{"formula": "FeOCl", "sg": "Pmmn, orthorhombic", "case": "structure optimized with r2SCAN+rVV10+U", "xc": "G0W0@r²SCAN", "theoretical smallest valence-to-conduction band separation at the same k-point [eV]": 2.56}
{"formula": "C10H10ClFN2OS", "sg": "P-1, triclinic", "xc": "r²SCAN+rVV10", "effective mass of electrons [m0]": 8.70}